Computed values

We ran r²SCAN+rVV10 on Sr4CaTe5 (I4/mmm) (at 300 K) and found that its phonon frequency at 50% of cumulative κ_lat (grain size 100 nm) is 66 cm-1 and its phonon frequency at 90% of cumulative κ_lat (grain size 100 nm) is 98 cm-1.
When tetragonal Sr5Sb3F (I4/mcm, tetragonal) (at 300 K) is calculated with r²SCAN+rVV10, the phonon frequency at 50% of cumulative κ_lat (grain size 100 nm) is 48 cm-1 and the phonon frequency at 90% of cumulative κ_lat (grain size 100 nm) is 119 cm-1.
We ran r2SCAN on In6TeO12 (R-3) (at 600 K) and found that its phonon frequency at 50% of cumulative κ_lat (grain size 100 nm) is 63 cm-1 and its phonon frequency at 90% of cumulative κ_lat (grain size 100 nm) is 301 cm-1.
When monoclinic Sr2Mg2P3 (C2/m, monoclinic) (at 300 K) is calculated with r2SCAN, the phonon frequency at 50% of cumulative κ_lat (grain size 100 nm) is 68 cm-1 and the phonon frequency at 90% of cumulative κ_lat (grain size 100 nm) is 187 cm-1.
When orthorhombic Cu2SiSe3 (Cmc21, orthorhombic) (at 300 K) is calculated with r2SCAN, the phonon frequency at 50% of cumulative κ_lat (grain size 100 nm) is 41 cm-1 and the phonon frequency at 90% of cumulative κ_lat (grain size 100 nm) is 101 cm-1.
We ran r2SCAN on orthorhombic MnScAlS4 (Imma, orthorhombic) (at 300 K) and found that its phonon frequency at 50% of cumulative κ_lat (grain size 100 nm) is 68 cm-1 and its phonon frequency at 90% of cumulative κ_lat (grain size 100 nm) is 233 cm-1.
We ran r²SCAN+U on orthorhombic Ba4FeTaO8 (Cmmm, orthorhombic) (at 300 K) and found that its phonon frequency at 50% of cumulative κ_lat (grain size 100 nm) is 65 cm-1 and its phonon frequency at 90% of cumulative κ_lat (grain size 100 nm) is 270 cm-1.
We ran r2SCAN on tetragonal Hf3Pd4Bi2Sb2 (I-42m, tetragonal) (at 600 K) and found that its phonon frequency at 50% of cumulative κ_lat (grain size 100 nm) is 42 cm-1 and its phonon frequency at 90% of cumulative κ_lat (grain size 100 nm) is 105 cm-1.
When triclinic ZnP (P-1, triclinic) (at 300 K) is calculated with r2SCAN, the phonon frequency at 50% of cumulative κ_lat (grain size 100 nm) is 74 cm-1 and the phonon frequency at 90% of cumulative κ_lat (grain size 100 nm) is 150 cm-1.
When tetragonal MgGa2Te4 (I-42m, tetragonal) (at 300 K) is calculated with r²SCAN+rVV10, the phonon frequency at 50% of cumulative κ_lat (grain size 100 nm) is 46 cm-1 and the phonon frequency at 90% of cumulative κ_lat (grain size 100 nm) is 83 cm-1.
We ran r2SCAN on 21H-silicon carbide (P3m1, trigonal) (at 300 K) and found that its phonon frequency at 50% of cumulative κ_lat (grain size 100 nm) is 298 cm-1 and its phonon frequency at 90% of cumulative κ_lat (grain size 100 nm) is 458 cm-1.
When TmCuB5O10 (Ibam) (at 300 K) is calculated with r2SCAN, the phonon frequency at 50% of cumulative κ_lat (grain size 100 nm) is 99 cm-1 and the phonon frequency at 90% of cumulative κ_lat (grain size 100 nm) is 483 cm-1.
We ran r²SCAN+rVV10 on Ba3Sc2Bi4 (C2/m) (at 300 K) and found that its phonon frequency at 50% of cumulative κ_lat (grain size 100 nm) is 39 cm-1 and its phonon frequency at 90% of cumulative κ_lat (grain size 100 nm) is 173 cm-1.
We ran r2SCAN on hexagonal chromium dinitride (P-6m2, hexagonal) (at 300 K) and found that its phonon frequency at 50% of cumulative κ_lat (grain size 100 nm) is 287 cm-1 and its phonon frequency at 90% of cumulative κ_lat (grain size 100 nm) is 448 cm-1.
When orthorhombic Lu3AlO6 (Cmc21, orthorhombic) (at 600 K) is calculated with r2SCAN, the phonon frequency at 50% of cumulative κ_lat (grain size 100 nm) is 64 cm-1 and the phonon frequency at 90% of cumulative κ_lat (grain size 100 nm) is 359 cm-1.
We ran r2SCAN on rhombohedral RbPt2S3 (R-3m, rhombohedral) (at 300 K) and found that its phonon frequency at 50% of cumulative κ_lat (grain size 100 nm) is 69 cm-1 and its phonon frequency at 90% of cumulative κ_lat (grain size 100 nm) is 172 cm-1.
When EuOF (R-3m) (at 300 K) is calculated with r2SCAN, the phonon frequency at 50% of cumulative κ_lat (grain size 100 nm) is 95 cm-1 and the phonon frequency at 90% of cumulative κ_lat (grain size 100 nm) is 225 cm-1.
When Fe2(SO4)3 (R-3) (at 300 K) is calculated with r²SCAN+U, the phonon frequency at 50% of cumulative κ_lat (grain size 100 nm) is 82 cm-1.
We ran r²SCAN+rVV10 on PdTi2S6 (P-1) (at 300 K) and found that its phonon frequency at 50% of cumulative κ_lat (grain size 100 nm) is 89 cm-1 and its phonon frequency at 90% of cumulative κ_lat (grain size 100 nm) is 218 cm-1.
When orthorhombic AgHf2TeO8 (Cmmm, orthorhombic) (at 300 K) is calculated with r2SCAN, the phonon frequency at 50% of cumulative κ_lat (grain size 100 nm) is 99 cm-1 and the phonon frequency at 90% of cumulative κ_lat (grain size 100 nm) is 263 cm-1.
When orthorhombic K3P11 (Pbcn, orthorhombic) (at 300 K) is calculated with r²SCAN+rVV10, the phonon frequency at 50% of cumulative κ_lat (grain size 100 nm) is 25 cm-1 and the phonon frequency at 90% of cumulative κ_lat (grain size 100 nm) is 57 cm-1.
When Ba2NiZrS5 (Cmc21) (at 600 K) is calculated with r²SCAN+rVV10, the phonon frequency at 50% of cumulative κ_lat (grain size 100 nm) is 47 cm-1 and the phonon frequency at 90% of cumulative κ_lat (grain size 100 nm) is 110 cm-1.
When cubic CsNi2F6 (Fd-3m, cubic) (at 300 K) is calculated with r²SCAN+U, the phonon frequency at 50% of cumulative κ_lat (grain size 100 nm) is 123 cm-1 and the phonon frequency at 90% of cumulative κ_lat (grain size 100 nm) is 363 cm-1.
We ran r2SCAN on As2O5 (P41212) (at 300 K) and found that its phonon frequency at 50% of cumulative κ_lat (grain size 100 nm) is 96 cm-1 and its phonon frequency at 90% of cumulative κ_lat (grain size 100 nm) is 229 cm-1.
We ran r²SCAN+U on rhombohedral Zn2Al3CrO8 (R-3m, rhombohedral) (at 300 K) and found that its phonon frequency at 50% of cumulative κ_lat (grain size 100 nm) is 130 cm-1 and its phonon frequency at 90% of cumulative κ_lat (grain size 100 nm) is 326 cm-1.
When cubic PtIn6Si2O9 (Fm-3m, cubic) (at 300 K) is calculated with r2SCAN, the phonon frequency at 50% of cumulative κ_lat (grain size 100 nm) is 60 cm-1 and the phonon frequency at 90% of cumulative κ_lat (grain size 100 nm) is 214 cm-1.
When tetragonal Ba2Mn2OSe2F2 (I4/mmm, tetragonal) (at 300 K) is calculated with r2SCAN, the phonon frequency at 50% of cumulative κ_lat (grain size 100 nm) is 68 cm-1 and the phonon frequency at 90% of cumulative κ_lat (grain size 100 nm) is 219 cm-1.
We ran r2SCAN on Ti6Ge5 (Ibam) (at 600 K) and found that its phonon frequency at 50% of cumulative κ_lat (grain size 100 nm) is 83 cm-1 and its phonon frequency at 90% of cumulative κ_lat (grain size 100 nm) is 214 cm-1.
We ran r²SCAN+U on double perovskite strontium nickel molybdate (I4/m, tetragonal) (at 300 K) and found that its phonon frequency at 50% of cumulative κ_lat (grain size 100 nm) is 110 cm-1 and its phonon frequency at 90% of cumulative κ_lat (grain size 100 nm) is 305 cm-1.
When monoclinic Hf2ZrNi4As4 (Pm, monoclinic) (at 300 K) is calculated with r2SCAN, the phonon frequency at 50% of cumulative κ_lat (grain size 100 nm) is 61 cm-1 and the phonon frequency at 90% of cumulative κ_lat (grain size 100 nm) is 118 cm-1.
When α-silver antimony sulfide (C2/c, monoclinic) (at 300 K) is calculated with r2SCAN, the phonon frequency at 50% of cumulative κ_lat (grain size 100 nm) is 25 cm-1 and the phonon frequency at 90% of cumulative κ_lat (grain size 100 nm) is 104 cm-1.
When orthorhombic ordered Sr0.5Ca0.5Al2O4 (Imm2, orthorhombic) (at 300 K) is calculated with r2SCAN, the phonon frequency at 50% of cumulative κ_lat (grain size 100 nm) is 122 cm-1 and the phonon frequency at 90% of cumulative κ_lat (grain size 100 nm) is 542 cm-1.